Crystal  Space group  Case  expt.  Method  Calculated band gap [eV]
RbLuMgSe₃  Cmcm, No. 63  -  -  hybrid DFT (HSE06)  3.4
Fr₂VCl₅F  I4mm, No. 107  -  -  hybrid DFT (HSE06)  2.8
Na₂BeGeSe₃S  P1, No. 1  biaxial ε_∥ = +1.5%, (001) plane  -  DFT (r2SCAN)  2.6
Pt₂IBr₂Cl₃  Cc, No. 9  -  -  DFT (PBEsol)  0.7
BiSbAsP  P1, No. 1  -  -  LAK  0.0
rock-salt strontium oxide  -  -  band gap = 5.8 eV  GW (G0W0@LDA)  5.4
LiAgMgSiSe3Te  P1  -  -  hybrid DFT (HSE06)  2.2
Cd₅OS₄  I-4m2, No. 119  -  -  hybrid DFT (HSE06)  1.7
Na₂NiBr₄  Cmmm, No. 65  -  -  hybrid DFT (HSE06)  3.7
Ba5Mn5O14  Ama2  -  -  hybrid DFT (HSE06)  2.9
CaPd₃F₉  Cc, No. 9  -  -  hybrid DFT (HSE06)  2.2
Cr₂Ti₃Sb(PO₄)₆  P1, No. 1  -  -  hybrid DFT (HSE06)  1.8
YSbV₂O₈  P2, No. 3  -  -  B3PW91  3.9
Mg₃SnSi₂O₈  C2/m, No. 12  biaxial ε_∥ = -2%, (100) plane  -  DFT (PBEsol)  2.2
Pb₂S  P-3m1, No. 164  -  -  r2SCAN+rVV10  0.0
C14H18CuIN4S2  C2/c  -  -  hybrid DFT (HSE06)  3.3